Computed values

| crystal | symmetry | system | method | remark | result |
|---|---|---|---|---|---|
| Se in place of Ge or Si at the interface of Si0.5Ge0.5 on Si(001) | - | 1.69×10¹⁴ per cm² | r2SCAN | the alloy is an ordered stand-in | energy relative to the main interface site (in place of Si, in the interior of Si) 0.01 eV; energy relative to the main interface site (in place of Si, in the sixth atomic layer of Si) 0.01 eV; energy relative to the main interface site (in place of Si, in the third atomic layer of Si) 0.02 eV; energy relative to the main interface site (in place of Si, in the first atomic layer of Si) 0.01 eV; energy relative to the main interface site (in place of Ge, in the first atomic layer of Si0.5Ge0.5) 0.03 eV; energy relative to the main interface site (in place of Ge, in the second atomic layer of Si0.5Ge0.5) 0.00 eV |
| La3CoGa3 | C2/m, monoclinic | - | r2SCAN | - | mean Bader charge (La) 1.17 e; mean Bader charge (Co) -0.52 e; mean Bader charge (Ga) -1.00 e |